First-principles data

rhombohedral intermetallic Ba2Ag15Ga2 (space group R-3m) / DFT (r2SCAN) / ε2 at 0.5 eV excluding the intraband (Drude) term: 127 / ε2 at 0.75 eV excluding the intraband (Drude) term: 72 / ε2 at 1 eV excluding the intraband (Drude) term: 45 / ε2 at 1.25 eV excluding the intraband (Drude) term: 26 / ε2 at 1.5 eV excluding the intraband (Drude) term: 17 / ε2 at 2 eV excluding the intraband (Drude) term: 10
tetragonal AgAs2In3S2 (space group P-4m2) / vdW-DF-C09 (remark: without LO-TO splitting) / ω_max(Γ): 283 cm-1
orthorhombic C16H20S2 (space group C2221) / r²SCAN+rVV10 / mean Bader atomic volume of carbon: 8.4 Å³ / mean Bader atomic volume of hydrogen: 6.7 Å³ / mean Bader atomic volume of sulfur: 26.9 Å³
triclinic C11H12N2OS (space group P-1) / r²SCAN+rVV10 / energy above the hull (EAH): 149 meV per atom / E_coh: 4.90 eV atom⁻¹ / theoretical density: 1.49 g/cm3